Simulation summary

When an As-on-P substitution in P4Zn in P41212, no. 92 (8b (0.01 0.9 0.13), allowed μ_i giving the lowest defect E_form) is calculated with r²SCAN with HSE06 band edges, the formation energy in the 0 charge state with the Fermi level at the valence band maximum is 0.22 eV.
We ran r2SCAN meta-GGA on Bi2SZr8 in C2/m, no. 12 and found that its reflectivity for light of wavelength 450 nm is 48 %, its reflectivity for light of wavelength 550 nm is 51 %, its reflectivity for light of wavelength 633 nm is 51 % and its reflectivity for light of wavelength 650 nm is 52 %.
We ran r2SCAN meta-GGA on Al3La2Pt4Si in P-4m2, no. 115 and found that its density of states at the Fermi level is 0.54 per eV per atom.
We ran HISS+SOC on Ag4Te4Ti in I-42m, no. 121 ((110) biaxial strain, ε = -1.5%) and found that its computed bandgap is 1.57 eV.
When a Sm-on-In substitution in Ba2FInO3 in P4/nmm, no. 129 is calculated with r²SCAN with HSE06 band edges, the photoluminescence linewidth at 300 K for recombination of a conduction-band electron with the defect in charge state +1 is 0.58 eV.
When CuHO4P in R-3, no. 148 is calculated with HSE06 hybrid DFT, the computed bandgap is 4.18 eV.
When MoO3Zn in R-3c, no. 167 is calculated with r²SCAN+U (remark: the magnetic order is undecided), the net spin moment is 0.40 μB per atom.
When C7H5Br2NO2 in P-1, no. 2 (under 2 GPa) is calculated with r²SCAN+D3(BJ), the hole effective mass (harmonic mean over directions) is 2.343 m₀.
When K3Tl4Te4 in Immm is calculated with DFT (PBEsol), the volume is 36.0 Å3/atom.
We ran r2SCAN meta-GGA on Mg3Y2Zn3 in R3m, no. 160 and found that its real part of the dielectric constant at a wavelength of 633 nm is 3.2 and its imaginary part of the dielectric function at 633 nm is 15.
When Au2Ca2GaIn3 in Cm, no. 8 is calculated with r2SCAN meta-GGA, the principal EFG component V_zz at the Ga site is 3.82 ×10²¹ V/m², the Ga quadrupolar asymmetry parameter η_Q is 0.05, the Ga quadrupolar coupling constant C_Q (absolute value) is 15.8 MHz and the frequency of the uppermost Ga NQR line is 7.91 MHz.
When a Cr-on-Sc substitution in Au3O6Sc in P-1, no. 2 is calculated with r²SCAN with HSE06 band edges, the ZPL of the conduction-band-to-defect transition (initial charge state +1) is 1.64 eV, the lattice relaxation energy for electron capture by the +1 charge state is 0.28 eV, the ⟨ħω⟩ (e⁻ capture, initial q = +1) is 66 meV, the lower limit of the Huang-Rhys parameter for electron capture at q = +1 is 4.3, the classical barrier for nonradiative electron capture in the +1 charge state is 1.62 eV and the emission peak energy for radiative electron capture in charge state +1 is 1.35 eV.